Simulation summary

According to r²SCAN, hexagonal Pu2Ni3Si in P6_3/mmc has an RMS Fermi velocity v_F,rms of 1.40 10⁵ m/s, a plasma frequency ω_p along a of 1.46 eV, a plasma frequency for light polarized along b of 1.46 eV and an intraband plasma frequency for c-axis polarisation of 1.83 eV.
According to r²SCAN, cubic TaW in Fd-3m has an RMS Fermi velocity v_F,rms of 7.39 10⁵ m/s, a plasma frequency ω_p along a of 7.86 eV, a plasma frequency for light polarized along b of 7.86 eV and an intraband plasma frequency for c-axis polarisation of 7.86 eV.
According to r²SCAN, hexagonal Na3BaCa3 in P-6m2 has an RMS Fermi velocity v_F,rms of 3.76 10⁵ m/s, a plasma frequency ω_p along a of 2.74 eV, a plasma frequency for light polarized along b of 2.74 eV and an intraband plasma frequency for c-axis polarisation of 2.12 eV.
According to r²SCAN, cubic ScZr3N in Pm-3m has an RMS Fermi velocity v_F,rms of 3.02 10⁵ m/s, a plasma frequency ω_p along a of 3.37 eV, a plasma frequency for light polarized along b of 3.37 eV and an intraband plasma frequency for c-axis polarisation of 3.37 eV.